Simulation summary

When PbS in P63/mmc is calculated with GGA-PBE (remark: doubtful: it includes the strain energy of another functional's geometry), the E − E_rocksalt is 60.26 meV/atom.